Computed values

* alpha-titanium nitride bromide in #59, at a temperature of 600 K: r2SCAN+rVV10 wavenumber below which modes carry 50% of the heat in a polycrystal with 100 nm grains 118 cm-1, wavenumber below which modes carry 90% of the heat in a polycrystal with 100 nm grains 529 cm-1
* beryllium diphosphide in #14, at a temperature of 600 K: DFT-r2SCAN wavenumber below which modes carry 50% of the heat in a polycrystal with 100 nm grains 127 cm-1, wavenumber below which modes carry 90% of the heat in a polycrystal with 100 nm grains 239 cm-1
* pyrochlore-type Pd₂In₂O₇, at a temperature of 300 K: DFT-r2SCAN wavenumber below which modes carry 50% of the heat in a polycrystal with 100 nm grains 89 cm-1, wavenumber below which modes carry 90% of the heat in a polycrystal with 100 nm grains 263 cm-1
* HgCd2Te3 in Cc, at 300 K: r2SCAN+rVV10 wavenumber below which modes carry 50% of the heat in a polycrystal with 100 nm grains 29 cm-1, wavenumber below which modes carry 90% of the heat in a polycrystal with 100 nm grains 78 cm-1
* maricite sodium iron phosphate, at a temperature of 300 K: r2SCAN+U wavenumber below which modes carry 50% of the heat in a polycrystal with 100 nm grains 85 cm-1, wavenumber below which modes carry 90% of the heat in a polycrystal with 100 nm grains 221 cm-1
* La2Pd2AsPO2 in P4mm, at 300 K: DFT-r2SCAN wavenumber below which modes carry 50% of the heat in a polycrystal with 100 nm grains 75 cm-1, wavenumber below which modes carry 90% of the heat in a polycrystal with 100 nm grains 344 cm-1
* Ba₃SrRhO₆ in #167, at a temperature of 600 K: DFT-r2SCAN wavenumber below which modes carry 50% of the heat in a polycrystal with 100 nm grains 63 cm-1, wavenumber below which modes carry 90% of the heat in a polycrystal with 100 nm grains 199 cm-1
* beta-beryllium iodide, at a temperature of 300 K: r2SCAN+rVV10 wavenumber below which modes carry 50% of the heat in a polycrystal with 100 nm grains 24 cm-1, wavenumber below which modes carry 90% of the heat in a polycrystal with 100 nm grains 88 cm-1
* NiFeO(PO₄) in #62, at a temperature of 600 K: r2SCAN+U wavenumber below which modes carry 50% of the heat in a polycrystal with 100 nm grains 79 cm-1, wavenumber below which modes carry 90% of the heat in a polycrystal with 100 nm grains 287 cm-1
* SrSbO₂Cl in #63, at a temperature of 300 K: DFT-r2SCAN wavenumber below which modes carry 50% of the heat in a polycrystal with 100 nm grains 77 cm-1, wavenumber below which modes carry 90% of the heat in a polycrystal with 100 nm grains 391 cm-1
* LiSrN in P42/mmc, at 600 K: DFT-r2SCAN wavenumber below which modes carry 50% of the heat in a polycrystal with 100 nm grains 94 cm-1, wavenumber below which modes carry 90% of the heat in a polycrystal with 100 nm grains 325 cm-1
* Zr₃Si in #86, at a temperature of 600 K: DFT-r2SCAN wavenumber below which modes carry 50% of the heat in a polycrystal with 100 nm grains 67 cm-1, wavenumber below which modes carry 90% of the heat in a polycrystal with 100 nm grains 115 cm-1
* chromium niobate in #12, at a temperature of 600 K: r2SCAN+U wavenumber below which modes carry 50% of the heat in a polycrystal with 100 nm grains 112 cm-1, wavenumber below which modes carry 90% of the heat in a polycrystal with 100 nm grains 357 cm-1
* wurtzite AlAs in P63mc, at 600 K: DFT-r2SCAN wavenumber below which modes carry 50% of the heat in a polycrystal with 100 nm grains 99 cm-1, wavenumber below which modes carry 90% of the heat in a polycrystal with 100 nm grains 156 cm-1
* CaBiSbO₆ in #163, at a temperature of 300 K: DFT-r2SCAN wavenumber below which modes carry 50% of the heat in a polycrystal with 100 nm grains 81 cm-1, wavenumber below which modes carry 90% of the heat in a polycrystal with 100 nm grains 223 cm-1
* Nd₄Si₃S₁₂ in #161, at a temperature of 600 K: DFT-r2SCAN wavenumber below which modes carry 50% of the heat in a polycrystal with 100 nm grains 42 cm-1, wavenumber below which modes carry 90% of the heat in a polycrystal with 100 nm grains 148 cm-1